Simulation summary

AsS₃ (space group C2) | r2SCAN+rVV10 | density: 2.62 g/cm³ | energy of cohesion: 3.11 eV/atom
TlSrBr₃ (space group Cmcm) | rev-vdW-DF2 | density: 5.03 g/cm³ | energy relative to the most stable decomposition products: 24 meV atom⁻¹
TiNb₇ (space group I4/mmm) | DFT-PBEsol | density: 8.34 g/cm³ | energy relative to the most stable decomposition products: 18 meV atom⁻¹ | density of states at the Fermi energy: 1.63 per eV per atom
LiAlAs2O7 (space group C2) | r2SCAN+rVV10 | density: 4.18 g/cm³ | energy relative to the most stable decomposition products: -1 meV atom⁻¹ | energy of cohesion: 4.89 eV/atom [measured: LiAlAs2O7 (monoclinic): density 4.146 g/cm³ (calculated from lattice parameters, X-ray)]
Cs₂ZnCl₅ (space group P4/mmm) | DFT-r2SCAN | density: 3.259 g/cm³ | mean nearest-neighbour distance: 2.688 angstrom | unit cell dimension a: 7.044 angstrom | lattice parameter c: 5.221 angstrom | mean nearest-neighbour distance of Cl: 2.418 angstrom
Hf₄Si₃AsTe₄ (space group P4̄2m) | DFT-r2SCAN | density: 8.18 g/cm³ | energy relative to the most stable decomposition products: 19 meV atom⁻¹ | energy of cohesion: 5.10 eV/atom | density of states at the Fermi energy: 0.18 per eV per atom
BaMn₂Ge₂ (space group I4/mmm) | DFT-r2SCAN | density: 5.94 g/cm³ | energy relative to the most stable decomposition products: -67 meV atom⁻¹ | energy of cohesion: 3.74 eV/atom | density of states at the Fermi energy: 0.17 per eV per atom
BiInO4 (space group P2/c) | DFT-r2SCAN | density: 8.22 g/cm³ | energy of cohesion: 3.97 eV/atom
TaCrC (space group P4/nmm) | DFT-r2SCAN | density: 11.40 g/cm³ | energy relative to the most stable decomposition products: 32 meV atom⁻¹ | energy of cohesion: 6.78 eV/atom | density of states at the Fermi energy: 0.33 per eV per atom
La₂SnO (space group I4̄2d) | DFT-r2SCAN | density: 6.21 g/cm³ | energy relative to the most stable decomposition products: 193 meV atom⁻¹ | energy of cohesion: 5.38 eV/atom
CuBe₄Al (space group F4̄3m) | DFT-r2SCAN | density: 3.70 g/cm³ | energy relative to the most stable decomposition products: 6 meV atom⁻¹ | energy of cohesion: 3.87 eV/atom | density of states at the Fermi energy: 0.12 per eV per atom